Calculated properties

Crystal; Space group; Method; Result
SnMoSe4; Cm; rev-vdW-DF2; "unit cell volume (Z = 2) 278.3 Å³; volume per atom 23.19 Å³"
NaMoRe2O6; P-1; r2SCAN+rVV10; cell volume (Z = 4) 496.8 Å³
Sr2Hg2PbBi; P3m1; HSE; "cell volume (Z = 1) 195.1 Å³; volume per atom 32.51 Å³"
PdAs2; C2/c; HSEsol; conventional cell volume (12 atoms) 230.0 Å³
TiVSi; R3m; PET-OMat-S (machine-learned potential); "cell volume V (hexagonal axes) 566.2 Å³; number of atoms in the cell 36"
MgInB4; P6/mmm; mBEEF; "volume of the conventional unit cell 61.38 Å³; number of formula units Z 1"
Fe3IrO6; Ia-3; r2SCAN+U; "unit cell volume (80 atoms) 849.6 Å³; volume per atom 10.62 Å³"
D022 ZrAl3; I4/mmm; PET-OMat-S (machine-learned potential); cell volume (8 atoms) 140.7 Å³